## MgGeO3 (C2/m)
DFT-PBEsol results
cell volume V (Z = 4): 218.2 Å³